Simulation summary

Calculations on the Ba-Mg-Tl compound BaMg5Tl2 in Immm with DFT (r2SCAN) yield a unit-cell volume (Z = 2) of 441.3 Å³.